When Sm₃InN (No. 221) is calculated with r²SCAN, the samarium phonon band centre is 104 cm⁻¹, the indium phonon band centre is 97 cm⁻¹ and the nitrogen phonon band centre is 378 cm⁻¹.
We ran r2SCAN+rVV10 on CsSn₂I₅ (No. 12) and found that its enthalpy of formation is -0.8 eV per atom.
When Ta₃NbSe₂ (No. 99) is calculated with r2SCAN+rVV10, the principal component of the electric field gradient at the niobium site is 1.04 ×10²¹ V/m², the ηQ(Nb) is 0.00, the absolute value of eQV_zz/h at the niobium nucleus is 8.02 MHz and the highest pure quadrupole resonance frequency of niobium is 1.34 MHz.
We ran r2SCAN+U on Ag₂CoMnCl₆ (No. 146) and found that its net spin moment is 0.2 μB per atom.